Q: What does DFT-r2SCAN give for Pd₃RhLa₂As₄ in P4̄m2?
A: The number of 4d electrons per palladium atom in filled states is 9.2, the normalized first moment of the occupied Pd 4d projected density of states about EF is -3.81 eV, the number of 4s electrons per arsenic atom in filled states is 1.6, the normalized first moment of the occupied As 4s projected density of states about EF is -11.59 eV, the number of 4p electrons per arsenic atom in filled states is 3.5 and the normalized first moment of the occupied As 4p projected density of states about EF is -3.96 eV.

Q: What does DFT-r2SCAN give for the (111) surface plane of half-Heusler RuVSb (top layer Sb, then Ru, from the bulk band edges)?
A: The valence band maximum below the vacuum level is 4.9 eV.